{"compound": "orthorhombic RuTiGe", "space_group": "Ima2", "system": "valence-band holes", "method": "r2SCAN + SOC", "remark": "The undoped crystal's own electrons and holes change the coefficient by 10 μV/K or more up to 10²¹ per cm³ at 300 K, up to 10²¹ at 600 K and up to 10²¹ at 900 K, and the second set's often at heavier doping and lower temperature too. Those values, of which some even have their sign reversed, hang on the overlap, and on giving electrons and holes the same relaxation time. HSE06 gives these bands no gap", "highest power factor over relaxation time (300 K) [×10¹⁰ W/(m K² s)]": 0.017}